Calculated properties

Task: estimate the r2SCAN meta-GGA result for Y₄PSeS₂ [P2/m].
Answer: d_NN(Y–S) 2.74 angstrom, d_NN(Y–P) 2.76 angstrom and d_NN(Y–Se) 2.88 angstrom

Q: What does MACE-MPA-0 (machine-learned potential) give for CsMnFeCl₆ [P312] (remark: not the ground state)?
A: The elastic stiffness constant C44 is 4.39 GPa, the ν (Hill average) is 0.324, the polycrystalline P-wave velocity is 3.191 km s⁻¹, the v_t (polycrystal) is 1.628 km s⁻¹ and the θ_D from the mean sound velocity is 169.8 K.

Task: estimate the r2SCAN meta-GGA result for Mn2PdS4 [Fd-3m].
Answer: partial DOS of Mn 3d states at E_F per eV and Mn atom 0.27, partial DOS of Pd 4d states at E_F per eV and Pd atom 0.43 and partial DOS of S 3p states at E_F per eV and S atom 0.28

Task: estimate the HSE06 hybrid DFT result for Er2CrS4 [Pca21] (remark: 4f levels left out).
Answer: calculated electronic band gap 1.19 eV